Calculated properties

LiAlI₄ (lithium tetraiodoaluminate) (I4̄, #82) was studied in DFT (PBEsol), where its lowest optical-branch frequency at the BZ center (negative for an imaginary mode) equals 28.42 cm⁻¹, its ⟨ε_∞⟩ equals 3.614, its zero-frequency electronic refractive index (directional average) equals 1.901 and its linear birefringence (e-ray index minus o-ray index) equals 0.032.

Within hybrid DFT (HSE06), MnGa₂S₄ (manganese thiogallate) (I4̄, #82) (-1.5% biaxial strain in the (001) plane) is found to have a lowest optical-branch frequency at the BZ center (negative for an imaginary mode) of 104.2 cm⁻¹.

Within DFT (r2SCAN), In3GaP3As (Pm) (-2.25% biaxial strain in the (001) plane, other dimensions held) is found to have a lowest optical-branch frequency at the BZ center (negative for an imaginary mode) of 54.03 cm⁻¹.

Li₂GeSe₃ (Imm2, #44) (+1% biaxial strain in the (001) plane) was studied in PET-MAD-S 1.6+D3(BJ) (machine-learned potential), where its lowest optical-branch frequency at the BZ center (negative for an imaginary mode) equals 51.91 cm⁻¹.

Within DFT (LDA), RbAlPH (P6₃mc, #186) (-1.5% biaxial strain in the (0001) plane) is found to have a lowest optical-branch frequency at the BZ center (negative for an imaginary mode) of 66.70 cm⁻¹.

RbReCl6 (R-3) (+1% biaxial strain in the (10-10) plane) was studied in SevenNet-0 (machine-learned potential), where its lowest optical-branch frequency at the BZ center (negative for an imaginary mode) equals 23.61 cm⁻¹.

TaSe2F (Imma) was studied in DFT (PBEsol), where its lowest optical-branch frequency at the BZ center (negative for an imaginary mode) equals -77.92 cm⁻¹.

Within DFT (PBEsol), KRbAuBr₃F (Pm, #6) is found to have a lowest optical-branch frequency at the BZ center (negative for an imaginary mode) of 46.71 cm⁻¹.